Computed values

Ba5As3Br (space group P63/mcm, no. 193), partner: Mg(0001) by r2SCAN+rVV10 → work of adhesion to Mg(0001) (r2SCAN+rVV10) 0.97 J m-2